DFT results

Within r2SCAN, In3IrY3Si2 (P-62m) is found to have a R at λ = 450 nm of 52 %, a R at λ = 550 nm of 48 %, a R at λ = 633 nm of 51 % and a R at λ = 650 nm of 51 %.
Within r2SCAN, Al3Ir2 (P-3m1) is found to have a R at λ = 450 nm of 41 %, a R at λ = 550 nm of 58 %, a R at λ = 633 nm of 61 % and a R at λ = 650 nm of 61 %.
Al4Pd3MgLa2 (P-4m2) was studied in r2SCAN, where its R at λ = 450 nm equals 52 %, its R at λ = 550 nm equals 56 %, its R at λ = 633 nm equals 57 % and its R at λ = 650 nm equals 59 %.
Within r2SCAN+rVV10, AuGe4Te5 (I4/mmm) is found to have a R at λ = 450 nm of 78 %, a R at λ = 550 nm of 78 %, a R at λ = 633 nm of 80 % and a R at λ = 650 nm of 80 %.
Within r2SCAN, Ni3S2 (R32) is found to have a R at λ = 450 nm of 54 %, a R at λ = 550 nm of 59 %, a R at λ = 633 nm of 63 % and a R at λ = 650 nm of 65 %.
Within r2SCAN, CuMgSi (P4/nmm) is found to have a R at λ = 450 nm of 46 %, a R at λ = 550 nm of 19 %, a R at λ = 633 nm of 52 % and a R at λ = 650 nm of 56 %.
Ga2Sc (Imma) was studied in r2SCAN, where its R at λ = 450 nm equals 55 %, its R at λ = 550 nm equals 53 %, its R at λ = 633 nm equals 49 % and its R at λ = 650 nm equals 49 %.
Within r2SCAN, Sn3Ag4Ba2Sb (P-4m2) is found to have a R at λ = 450 nm of 46 %, a R at λ = 550 nm of 36 %, a R at λ = 633 nm of 49 % and a R at λ = 650 nm of 52 %.
Ca2PdZn3 (R-3m) was studied in r2SCAN, where its R at λ = 450 nm equals 62 %, its R at λ = 550 nm equals 73 %, its R at λ = 633 nm equals 74 % and its R at λ = 650 nm equals 74 %.
Within r2SCAN+rVV10, InBiS2 (C2/m) is found to have a R at λ = 450 nm of 38 %, a R at λ = 550 nm of 36 %, a R at λ = 633 nm of 34 % and a R at λ = 650 nm of 34 %.
Within r2SCAN, Ti3B4 (Immm) is found to have a R at λ = 450 nm of 51 %, a R at λ = 550 nm of 47 %, a R at λ = 633 nm of 48 % and a R at λ = 650 nm of 47 %.
InLa4 (I4/m) was studied in r2SCAN, where its R at λ = 450 nm equals 68 %, its R at λ = 550 nm equals 70 %, its R at λ = 633 nm equals 68 % and its R at λ = 650 nm equals 68 %.
Within r2SCAN, ScNi2Zn3 (P6/mmm) is found to have a R at λ = 450 nm of 51 %, a R at λ = 550 nm of 51 %, a R at λ = 633 nm of 48 % and a R at λ = 650 nm of 50 %.
Within r2SCAN, WPtAu (P4/nmm) is found to have a R at λ = 450 nm of 57 %, a R at λ = 550 nm of 63 %, a R at λ = 633 nm of 69 % and a R at λ = 650 nm of 69 %.
Within r2SCAN+rVV10, AgKSbSe3 (P2_1/m) is found to have a R at λ = 450 nm of 34 %, a R at λ = 550 nm of 27 %, a R at λ = 633 nm of 22 % and a R at λ = 650 nm of 22 %.
Sr2ZnIn2 (C2/m) was studied in r2SCAN, where its R at λ = 450 nm equals 51 %, its R at λ = 550 nm equals 53 %, its R at λ = 633 nm equals 58 % and its R at λ = 650 nm equals 59 %.
Within r2SCAN+U, cubic VPbO3 (Pm-3m) is found to have a R at λ = 450 nm of 27 %, a R at λ = 550 nm of 24 %, a R at λ = 633 nm of 22 % and a R at λ = 650 nm of 21 %.
In8Zn3Mg3 (Immm) was studied in r2SCAN, where its R at λ = 450 nm equals 85 %, its R at λ = 550 nm equals 83 %, its R at λ = 633 nm equals 80 % and its R at λ = 650 nm equals 81 %.
Within r2SCAN, BiPd2 (Cmcm) is found to have a R at λ = 450 nm of 58 %, a R at λ = 550 nm of 63 %, a R at λ = 633 nm of 60 % and a R at λ = 650 nm of 60 %.
Zn2CuPd4Y (R-3m) was studied in r2SCAN, where its R at λ = 450 nm equals 52 %, its R at λ = 550 nm equals 55 %, its R at λ = 633 nm equals 60 % and its R at λ = 650 nm equals 62 %.
CuNiSc2 (P4/mmm) was studied in r2SCAN, where its R at λ = 450 nm equals 36 %, its R at λ = 550 nm equals 37 %, its R at λ = 633 nm equals 39 % and its R at λ = 650 nm equals 40 %.
AgNiMg4 (P4/mmm) was studied in r2SCAN, where its R at λ = 450 nm equals 73 %, its R at λ = 550 nm equals 69 %, its R at λ = 633 nm equals 65 % and its R at λ = 650 nm equals 63 %.
Within r2SCAN, Ni2MgNd2 (P4/mbm) is found to have a R at λ = 450 nm of 62 %, a R at λ = 550 nm of 61 %, a R at λ = 633 nm of 61 % and a R at λ = 650 nm of 60 %.
Within r2SCAN, Rh2PtSb (P4/mmm) is found to have a R at λ = 450 nm of 64 %, a R at λ = 550 nm of 67 %, a R at λ = 633 nm of 66 % and a R at λ = 650 nm of 66 %.
Within r2SCAN, CsCoOsP2 (I-4m2) is found to have a R at λ = 450 nm of 40 %, a R at λ = 550 nm of 44 %, a R at λ = 633 nm of 41 % and a R at λ = 650 nm of 41 %.
Pd5La3Si (Imma) was studied in r2SCAN, where its R at λ = 450 nm equals 45 %, its R at λ = 550 nm equals 50 %, its R at λ = 633 nm equals 50 % and its R at λ = 650 nm equals 51 %.
Within r2SCAN, NaEuS2 (R-3m) is found to have a R at λ = 450 nm of 13 %, a R at λ = 550 nm of 10 %, a R at λ = 633 nm of 14 % and a R at λ = 650 nm of 15 %.
Ca2Ir2ZnAl (Ibam) was studied in r2SCAN, where its R at λ = 450 nm equals 56 %, its R at λ = 550 nm equals 59 %, its R at λ = 633 nm equals 62 % and its R at λ = 650 nm equals 62 %.
Within r2SCAN, Ga2AgBa2 (C2/m) is found to have a R at λ = 450 nm of 38 %, a R at λ = 550 nm of 50 %, a R at λ = 633 nm of 55 % and a R at λ = 650 nm of 55 %.
Within r2SCAN+rVV10, Sn4AgTe5 (I4/mmm) is found to have a R at λ = 450 nm of 68 %, a R at λ = 550 nm of 70 %, a R at λ = 633 nm of 68 % and a R at λ = 650 nm of 68 %.
Within r2SCAN, Cu5Ge2 (R3m) is found to have a R at λ = 450 nm of 54 %, a R at λ = 550 nm of 32 %, a R at λ = 633 nm of 63 % and a R at λ = 650 nm of 69 %.
Within r2SCAN, HfZrMoPd (P4mm) is found to have a R at λ = 450 nm of 52 %, a R at λ = 550 nm of 55 %, a R at λ = 633 nm of 54 % and a R at λ = 650 nm of 55 %.